Calculated properties

## Y8Sn3AsTe4 (space group R-3m)
r2SCAN+rVV10 results
states at the Fermi level per eV per atom of its element (Te 5p): 0.053

## AlBC (space group P-6m2)
r2SCAN meta-GGA results
states at the Fermi level per eV per atom of its element (Al 3p): 0.16
states at the Fermi level per eV per atom of its element (B 2p): 0.017
states at the Fermi level per eV per atom of its element (C 2p): 0.12

## Pt₃Ba₂SbO₁₂ (space group R-3m)
r2SCAN meta-GGA results
states at the Fermi level per eV per atom of its element (Ba 5d): 0.041
states at the Fermi level per eV per atom of its element (Pt 5d): 0.52
states at the Fermi level per eV per atom of its element (Sb 5s): 0.003
states at the Fermi level per eV per atom of its element (Sb 5p): 0.017
states at the Fermi level per eV per atom of its element (O 2p): 0.28

## InNi₂Y₂ (space group P4/mbm)
r2SCAN meta-GGA results
states at the Fermi level per eV per atom of its element (Y 4d): 0.56
states at the Fermi level per eV per atom of its element (Ni 3d): 0.45
states at the Fermi level per eV per atom of its element (In 5s): 0.033
states at the Fermi level per eV per atom of its element (In 5p): 0.66

## Mg5Zn4Al4 (space group I4/m)
r2SCAN meta-GGA results
states at the Fermi level per eV per atom of its element (Zn 3d): 0.009
states at the Fermi level per eV per atom of its element (Al 3p): 0.39

## Zn₆Hf₆O (space group Fd-3m)
r2SCAN meta-GGA results
states at the Fermi level per eV per atom of its element (Hf 5d): 1.41
states at the Fermi level per eV per atom of its element (Zn 3d): 0.029
states at the Fermi level per eV per atom of its element (O 2p): 0.026

## VCr2B6 (space group P6/mmm)
r2SCAN meta-GGA results
states at the Fermi level per eV per atom of its element (V 3d): 0.68
states at the Fermi level per eV per atom of its element (Cr 3d): 0.61
states at the Fermi level per eV per atom of its element (B 2p): 0.083

## Sc3MnFe8 (space group R3m)
r2SCAN meta-GGA results
states at the Fermi level per eV per atom of its element (Sc 3d): 0.85
states at the Fermi level per eV per atom of its element (Mn 3d): 1.35
states at the Fermi level per eV per atom of its element (Fe 3d): 0.81

## Zr₇Mg (space group Fm-3m)
r2SCAN meta-GGA results
states at the Fermi level per eV per atom of its element (Zr 4d): 1.46

## Ni₉Mn₂Cr (space group P4/mmm)
r2SCAN meta-GGA results
states at the Fermi level per eV per atom of its element (Cr 3d): 1.14
states at the Fermi level per eV per atom of its element (Mn 3d): 0.14
states at the Fermi level per eV per atom of its element (Ni 3d): 0.50

## Cu₃BaSi (space group P4/nmm)
r2SCAN meta-GGA results
states at the Fermi level per eV per atom of its element (Ba 5d): 0.87
states at the Fermi level per eV per atom of its element (Cu 3d): 0.055
states at the Fermi level per eV per atom of its element (Si 3p): 0.23

## CaZnBi (space group C2/m)
r2SCAN+rVV10 results
states at the Fermi level per eV per atom of its element (Ca 3d): 0.021
states at the Fermi level per eV per atom of its element (Zn 3d): 0.001
states at the Fermi level per eV per atom of its element (Bi 6s): 0.004
states at the Fermi level per eV per atom of its element (Bi 6p): 0.020